DFT results

| Crystal | Symmetry | Theory | Conduction-band effective mass 12° off the bc-plane normal [m₀] | Electron effective mass at 12° from the c axis [m₀] | b-axis electron effective mass [m₀] |
|---|---|---|---|---|---|
| Rb₂GaTiCl₆ | C2/m | r2SCAN+U+rVV10 | 7.4 | 20 | 38 |